Simulation summary

cubic tungsten iron carbide (W6Fe6C) in Fd-3m, #227 (double counting: fixed, bands: r2scan, kelvin: 600) was studied in r2SCAN+DMFT at 600 K with a fixed double counting, where its resistivity's change with a tenth of the assumed scattering rate equals 43 % and its paramagnet's electronic thermal conductivity at 600 K by DMFT equals 18.9 W/(m K).